## CoNiV4Se8 (P-1), at 10 GPa
optB88-vdW results
mean density of states in a window of roughly ±0.4 eV centred on EF: 0.696 states/eV per atom

## VCo3 (P6_3/mmc, No. 194), biaxially strained by -3% in the (0001) plane
MS0 results
mean density of states in a window of roughly ±0.4 eV centred on EF: 0.590 states/eV per atom

## BaV3O8 (C2/m, No. 12), biaxially strained by +1% in the (001) plane
GGA-PBEsol results
remark: doubtful: the average over energy may be far from the value at the Fermi level itself, and can even change the other way
mean density of states in a window of roughly ±0.4 eV centred on EF: 0.306 states/eV per atom

## La2SbTe (C2/m, No. 12)
SCAN results
mean density of states in a window of roughly ±0.4 eV centred on EF: 0.463 states/eV per atom

## Ca2HfZrSb2P2 (P2/m)
MS-PBEl results
mean density of states in a window of roughly ±0.4 eV centred on EF: 0.183 states/eV per atom
ΔH_mix relative to Ca2HfZrSb4 (P2/m) and Ca2HfZrP4 (P2/m): 110.7 meV per atom

## VMnGa (I4mm, No. 107), neutral vanadium vacancy defect (Va(V)), 27 atoms per supercell
mBEEF results
mean density of states in a window of roughly ±0.4 eV centred on EF: 0.677 states/eV per atom

## ZrGaAl2 (P4/mmm, No. 123)
GGA-PBEsol results
mean density of states in a window of roughly ±0.4 eV centred on EF: 0.442 states/eV per atom

## Ru5Co2 (C2/m, No. 12), parallel spin alignment
HSE results
mean density of states in a window of roughly ±0.4 eV centred on EF: 0.672 states/eV per atom
spin polarisation in the vicinity of the Fermi level: -3.80 %
maximum site-projected spin moment: 2.117 μ_B

## Mn2Pd9Al (P4/mmm, No. 123), neutral palladium vacancy defect (VPd) (site 1 of 4), 48 atoms per supercell
GGA-PBEsol results
mean density of states in a window of roughly ±0.4 eV centred on EF: 0.833 states/eV per atom
spin polarisation in the vicinity of the Fermi level: 7.65 %
net spin magnetization integrated over the cell: 34.08 μ_B
maximum site-projected spin moment: 3.885 μ_B

## BaPt4B4 (I4/m), Ga substituting for B, 1 in 12
DFT-LDA results
mean density of states in a window of roughly ±0.4 eV centred on EF: 0.267 states/eV per atom

## CaLa3Pt2Si2 (P-1, No. 2)
r²SCAN results
mean density of states in a window of roughly ±0.4 eV centred on EF: 0.658 states/eV per atom
ΔE vs. Pm order: 2.473 meV per atom

## B2 PdCu, tantalum atom occupying a copper lattice site (TaCu), 1-in-16 replacement
HSE results
mean density of states in a window of roughly ±0.4 eV centred on EF: 0.200 states/eV per atom

## SrAg2Al5 (Immm, No. 71), lithium atom occupying a silver lattice site (LiAg), 1-in-8 replacement
HSE results
mean density of states in a window of roughly ±0.4 eV centred on EF: 0.254 states/eV per atom

## Li2MnZrSe4 (P2/m)
GGA-PBEsol results
remark: not the ground state
mean density of states in a window of roughly ±0.4 eV centred on EF: 0.257 states/eV per atom
spin polarisation in the vicinity of the Fermi level: 29.98 %
maximum site-projected spin moment: 4.189 μ_B

## HfPd4Al3 (R-3m), Nb substituting for Hf, 1 in 4
GGA-PBEsol results
mean density of states in a window of roughly ±0.4 eV centred on EF: 0.498 states/eV per atom

## HfZr3Mo2Si4 (Amm2, No. 38)
r²SCAN+SOC results
mean density of states in a window of roughly ±0.4 eV centred on EF: 0.354 states/eV per atom

## Mn3Se4Te2 (P3m1, No. 156), sulfur atom occupying a selenium lattice site (SSe) (site 3 of 4), 1-in-16 replacement
r²SCAN+rVV10 results
mean density of states in a window of roughly ±0.4 eV centred on EF: 0.343 states/eV per atom
spin polarisation in the vicinity of the Fermi level: 70.61 %
net spin magnetization integrated over the cell: 36.79 μ_B
maximum site-projected spin moment: 3.541 μ_B

## W3Ta (R-3m, No. 166), in the W3Fe lattice
GGA-PBEsol results
mean density of states in a window of roughly ±0.4 eV centred on EF: 0.362 states/eV per atom
maximum zone-centre vibrational frequency of the computational cell: 240.7 cm^-1

## NiAg2CuO4 (P2/m, No. 10)
r²SCAN results
remark: doubtful: the cell isn't fully relaxed
mean density of states in a window of roughly ±0.4 eV centred on EF: 0.331 states/eV per atom
spin polarisation in the vicinity of the Fermi level: 19.13 %
maximum site-projected spin moment: 0.928 μ_B

## AgCu2 (Cm, No. 8), neutral copper antisite on the silver site (CuAg) (site 1 of 3), 36 atoms per supercell
SCAN+rVV10 results
mean density of states in a window of roughly ±0.4 eV centred on EF: 0.289 states/eV per atom

## LiSrZnF6 (P312, No. 149), neutral fluorine vacancy defect (VF), 27 atoms per supercell
SOGGA11 results
mean density of states in a window of roughly ±0.4 eV centred on EF: 0.553 states/eV per atom

## SnGe2Si4 (P1, No. 1), gallium atom occupying a germanium lattice site (GaGe) (site 3 of 4), 1-in-8 replacement
DFT-LDA results
mean density of states in a window of roughly ±0.4 eV centred on EF: 0.096 states/eV per atom

## Hf2CoIn (P4/mmm, No. 123), moments aligned ferromagnetically
r²SCAN results
mean density of states in a window of roughly ±0.4 eV centred on EF: 0.709 states/eV per atom
spin polarisation in the vicinity of the Fermi level: 9.83 %
maximum site-projected spin moment: 1.237 μ_B

## Cs4RbKAs2 (P-6m2, No. 187)
DFT-LDA results
remark: doubtful: the average over energy may be far from the value at the Fermi level itself, and can even change the other way
mean density of states in a window of roughly ±0.4 eV centred on EF: 0.634 states/eV per atom